Q: What does r2SCAN+rVV10 give for orthorhombic Ba1 Na1 Rh1 (space group Cmcm)?
A: The unit-cell volume is 404.3 Å³ and the number of atoms in the cell is 12.

Q: What does DFT-r2SCAN give for monoclinic Ca2 P2 Zn1 (space group P21/c)?
A: The unit cell volume is 438.4 Å³ and the number of formula units Z is 4.

Q: What does PET-OMat-S+D3(BJ) (machine-learned potential) give for tetragonal Cu1 Ga3 P2 Te2 (space group P-4m2)?
A: The cell volume is 186.8 Å³ and the number of formula units Z is 1.

Task: estimate the MACE-MPA-0 (machine-learned potential) result for SrCa5 (space group C2/m).
Answer: conventional cell volume 533.7 Å³ and number of atoms in the cell 12

Q: What does PET-MAD-S 1.6+D3(BJ) (machine-learned potential) give for tetragonal As1 B3 N2 (space group I-4m2)?
A: The unit cell volume (Z = 2) is 95.49 Å³ and the volume per atom is 7.957 Å³.

Task: estimate the DFT-r2SCAN result for B2 ScRu (space group Pm-3m).
Answer: unit-cell volume (Z = 1) 32.56 Å³

Q: What does DFT-r2SCAN give for monoclinic As6 Cd2 Ge3 Mg1 (space group C2)?
A: The cell volume V (Z = 2) is 602.0 Å³ and the volume per atom is 25.08 Å³.

Task: estimate the MACE-MPA-0 (machine-learned potential) result for orthorhombic Cs2 Hg2 S1 Se5 Y2 (space group Amm2).
Answer: unit cell volume 775.5 Å³ and number of formula units Z 2

Task: estimate the DFT-PBEsol result for rhombohedral Co1 Si2 Ti2 V1 (space group R3m).
Answer: volume of the unit cell (hexagonal axes, 18 atoms) 251.6 Å³

Task: estimate the DFT-r2SCAN result for Sc6P4SeS (space group C2).
Answer: unit cell volume 453.8 Å³, number of atoms in the cell 24 and volume per atom 18.91 Å³

Q: What does GFN1-xTB (tight binding) give for orthorhombic Mo1 Se8 Ti1 W2 (space group Pmm2) (remark: doubtful: it relaxed to a cell whose proportions differ from the given one's by over 8%)?
A: The conventional cell volume (Z = 1) is 227.8 Å³ and the volume per atom is 18.99 Å³.

Q: What does HISS give for In2Ge2S7 (space group C2/m) (remark: doubtful: it relaxed to a cell whose proportions differ from the given one's by over 8%)?
A: The volume of the conventional unit cell is 528.7 Å³, the number of atoms in the cell is 22 and the volume per atom is 24.03 Å³.